| formula | space group | theory | net magnetic moment [μB/formula unit] |
|---|---|---|---|
| Cu2MoO4(O2) | #13 | r2SCAN meta-GGA | 0.00 |